DFT results

Formula, Space group, Method, Lowest bright exciton energy [eV], Refractive index n at 589 nm with electron-hole interaction
HfPt₂O₆, P3̄1m, HSE06+BSE, 3.016, 2.796